First-principles data

r²SCAN gives calcium silver antimonide (CaAgSb) (P6̄2m) a mean atoms-in-molecules (AIM) basin volume for Ca of 14.7 Å3, a mean atoms-in-molecules (AIM) basin volume for Ag of 23.6 Å3 and a mean atoms-in-molecules (AIM) basin volume for Sb of 36.1 Å3. r2SCAN+rVV10 predicts that lanthanum cobalt telluride (La₆CoTe₂) (P6̄2m) has a mean atoms-in-molecules (AIM) basin volume for La of 28.2 Å3, a mean atoms-in-molecules (AIM) basin volume for Co of 24.9 Å3 and a mean atoms-in-molecules (AIM) basin volume for Te of 36.8 Å3. r²SCAN gives FeAgZn2 (P4/mmm) a mean atoms-in-molecules (AIM) basin volume for Fe of 12.9 Å3, a mean atoms-in-molecules (AIM) basin volume for Ag of 16.8 Å3 and a mean atoms-in-molecules (AIM) basin volume for Zn of 13.4 Å3. r2SCAN+rVV10 predicts that ZnCdTeSe (R3m) has a mean atoms-in-molecules (AIM) basin volume for Cd of 22.6 Å3, a mean atoms-in-molecules (AIM) basin volume for Zn of 16.6 Å3, a mean atoms-in-molecules (AIM) basin volume for Te of 39.1 Å3 and a mean atoms-in-molecules (AIM) basin volume for Se of 34.7 Å3. r²SCAN gives CsLaN₄H₈ (Cc) a mean atoms-in-molecules (AIM) basin volume for Cs of 38.5 Å3, a mean atoms-in-molecules (AIM) basin volume for La of 20.6 Å3, a mean atoms-in-molecules (AIM) basin volume for N of 20.2 Å3 and a mean atoms-in-molecules (AIM) basin volume for H of 5.5 Å3. r²SCAN predicts that sulfospurrite (Ca₅Si₂O₁₂S) has a mean atoms-in-molecules (AIM) basin volume for Ca of 12.1 Å3, a mean atoms-in-molecules (AIM) basin volume for Si of 2.8 Å3, a mean atoms-in-molecules (AIM) basin volume for S of 3.5 Å3 and a mean atoms-in-molecules (AIM) basin volume for O of 16.2 Å3. r2SCAN+U predicts that natrochalcite-type Cu₂RbH₃Se₂O₁₀ has a mean atoms-in-molecules (AIM) basin volume for Rb of 23.7 Å3, a mean atoms-in-molecules (AIM) basin volume for Cu of 9.3 Å3, a mean atoms-in-molecules (AIM) basin volume for H of 2.1 Å3, a mean atoms-in-molecules (AIM) basin volume for Se of 8.2 Å3 and a mean atoms-in-molecules (AIM) basin volume for O of 15.0 Å3. r2SCAN+rVV10 predicts that Pb4I7Br (P3m1) has a mean atoms-in-molecules (AIM) basin volume for Pb of 26.6 Å3, a mean atoms-in-molecules (AIM) basin volume for I of 49.5 Å3 and a mean atoms-in-molecules (AIM) basin volume for Br of 39.9 Å3. r²SCAN gives Zr12AgZn3 (P4/mmm) a mean atoms-in-molecules (AIM) basin volume for Zr of 19.6 Å3, a mean atoms-in-molecules (AIM) basin volume for Ag of 26.3 Å3 and a mean atoms-in-molecules (AIM) basin volume for Zn of 22.8 Å3. r²SCAN gives TaCoNiZn intermetallic (F4̄3m) a mean atoms-in-molecules (AIM) basin volume for Ta of 13.7 Å3, a mean atoms-in-molecules (AIM) basin volume for Co of 13.0 Å3, a mean atoms-in-molecules (AIM) basin volume for Ni of 13.3 Å3 and a mean atoms-in-molecules (AIM) basin volume for Zn of 11.8 Å3. r²SCAN gives lanthanum iridium arsenide (LaIrAs) (I4₁md) a mean atoms-in-molecules (AIM) basin volume for La of 20.9 Å3, a mean atoms-in-molecules (AIM) basin volume for Ir of 24.6 Å3 and a mean atoms-in-molecules (AIM) basin volume for As of 21.0 Å3. r²SCAN predicts that AlNaAs₂O₇ (P2₁/c) has a mean atoms-in-molecules (AIM) basin volume for Na of 8.5 Å3, a mean atoms-in-molecules (AIM) basin volume for Al of 3.2 Å3, a mean atoms-in-molecules (AIM) basin volume for As of 7.3 Å3 and a mean atoms-in-molecules (AIM) basin volume for O of 14.6 Å3. r²SCAN predicts that GaCuPtMg₃Y₃ (P6̄) has a mean atoms-in-molecules (AIM) basin volume for Y of 17.4 Å3, a mean atoms-in-molecules (AIM) basin volume for Mg of 8.4 Å3, a mean atoms-in-molecules (AIM) basin volume for Pt of 39.8 Å3, a mean atoms-in-molecules (AIM) basin volume for Cu of 40.3 Å3 and a mean atoms-in-molecules (AIM) basin volume for Ga of 38.3 Å3. r²SCAN predicts that Y₂Cu₃ZnAl₄ intermetallic (P4̄m2) has a mean atoms-in-molecules (AIM) basin volume for Y of 16.1 Å3, a mean atoms-in-molecules (AIM) basin volume for Cu of 24.4 Å3, a mean atoms-in-molecules (AIM) basin volume for Zn of 21.2 Å3 and a mean atoms-in-molecules (AIM) basin volume for Al of 11.7 Å3. r²SCAN predicts that V2Fe3Ge2 (R3m) has a mean atoms-in-molecules (AIM) basin volume for V of 9.8 Å3, a mean atoms-in-molecules (AIM) basin volume for Fe of 12.1 Å3 and a mean atoms-in-molecules (AIM) basin volume for Ge of 15.1 Å3. r²SCAN gives LaNaSiO₄ (Pnma) a mean atoms-in-molecules (AIM) basin volume for Na of 9.1 Å3, a mean atoms-in-molecules (AIM) basin volume for La of 17.7 Å3, a mean atoms-in-molecules (AIM) basin volume for Si of 2.8 Å3 and a mean atoms-in-molecules (AIM) basin volume for O of 15.9 Å3. r²SCAN gives Sr₈Au₂Sn intermetallic (C2/m) a mean atoms-in-molecules (AIM) basin volume for Sr of 28.9 Å3, a mean atoms-in-molecules (AIM) basin volume for Au of 61.1 Å3 and a mean atoms-in-molecules (AIM) basin volume for Sn of 75.7 Å3. r²SCAN predicts that strontium silver ruthenium fluoride (SrAg₂RuF₈) (P2/m) has a mean atoms-in-molecules (AIM) basin volume for Ag of 19.7 Å3, a mean atoms-in-molecules (AIM) basin volume for Sr of 17.2 Å3, a mean atoms-in-molecules (AIM) basin volume for Ru of 10.7 Å3 and a mean atoms-in-molecules (AIM) basin volume for F of 13.6 Å3. r²SCAN gives cesium neodymium molybdenum oxide (Cs₃NdMo₃O₁₂) (Pnma) a mean atoms-in-molecules (AIM) basin volume for Cs of 36.9 Å3, a mean atoms-in-molecules (AIM) basin volume for Nd of 16.5 Å3, a mean atoms-in-molecules (AIM) basin volume for Mo of 11.1 Å3 and a mean atoms-in-molecules (AIM) basin volume for O of 18.4 Å3. r²SCAN gives Ca₅MnPb₃ intermetallic (P6₃/mcm) a mean atoms-in-molecules (AIM) basin volume for Ca of 16.0 Å3, a mean atoms-in-molecules (AIM) basin volume for Mn of 29.2 Å3 and a mean atoms-in-molecules (AIM) basin volume for Pb of 51.8 Å3. r2SCAN+rVV10 gives C₃H₉Cl₂N₅ (P1̄) a mean atoms-in-molecules (AIM) basin volume for C of 8.2 Å3, a mean atoms-in-molecules (AIM) basin volume for H of 3.2 Å3, a mean atoms-in-molecules (AIM) basin volume for N of 13.8 Å3 and a mean atoms-in-molecules (AIM) basin volume for Cl of 34.4 Å3. r2SCAN+U predicts that barium chromium zirconium oxide (Ba₃Cr₂ZrO₉) (C2) has a mean atoms-in-molecules (AIM) basin volume for Ba of 20.4 Å3, a mean atoms-in-molecules (AIM) basin volume for Cr of 7.0 Å3, a mean atoms-in-molecules (AIM) basin volume for Zr of 9.8 Å3 and a mean atoms-in-molecules (AIM) basin volume for O of 12.1 Å3. r²SCAN gives BaZn₃Ga₄ intermetallic (P4/mmm) a mean atoms-in-molecules (AIM) basin volume for Ba of 25.6 Å3, a mean atoms-in-molecules (AIM) basin volume for Zn of 18.3 Å3 and a mean atoms-in-molecules (AIM) basin volume for Ga of 20.2 Å3. r2SCAN+rVV10 gives indium selenide (InSe₃) (P1) a mean atoms-in-molecules (AIM) basin volume for In of 21.2 Å3 and a mean atoms-in-molecules (AIM) basin volume for Se of 32.4 Å3.